Calculated properties

formula; space group; method; result
CuBiSe2; P3m1, trigonal; SevenNet-l3i5 (machine-learned potential); "volume of the conventional unit cell (Z = 1) 110.9 Å³; volume per atom 27.73 Å³"
diamond-cubic germanium; Fd-3m, cubic; r²SCAN; cell volume (8 atoms) 182.7 Å³
NaGaO2; R-3m; r2SCAN+rVV10; unit-cell volume (hexagonal axes, 12 atoms) 121.2 Å³
Pt3Hg2; P-3m1, trigonal; r²SCAN; "cell volume V 86.09 Å³; number of atoms in the cell 5"
NiAl2; P-3m1, trigonal; MEAM (force field); "unit cell volume 42.20 Å³; number of formula units Z 1; volume per atom 14.07 Å³"
Na5Pr4Ge4O16F; I-4, tetragonal; r²SCAN; volume of the unit cell (60 atoms) 840.0 Å³
SnGe2Si5; I-42m, tetragonal; GGA-PBEsol; "unit cell volume 355.4 Å³; number of formula units Z 2"
Al5P2AsSb2; P1; r²SCAN; "unit cell volume 484.6 Å³; number of formula units Z 2"
TiPd2Cu; Pmmn, orthorhombic; r²SCAN; "cell volume 112.9 Å³; number of atoms in the cell 8"
Sc4In2O9; P-3c1; r²SCAN; "conventional cell volume 361.5 Å³; number of atoms in the cell 30"
germanium(IV) oxide; I-4m2, tetragonal; GGA-PBE; "unit cell volume (Z = 10) 774.3 Å³; volume per atom 25.81 Å³"
Pd2CuIn; P4/mmm, tetragonal; r2SCAN+rVV10; "cell volume (Z = 1) 60.12 Å³; volume per atom 15.03 Å³"